zirconium triselenide (001) on hafnium oxide (010) (Pbca); r2SCAN+rVV10; ideal work of separation (W_sep) 0.401 J/m2; shortest nearest-neighbor distance across the interface 2.94 Å; interface dipole potential -0.769 eV
BaCuSn₂ [Cmcm]; r2SCAN; cell volume per atom 27.4 Å³/atom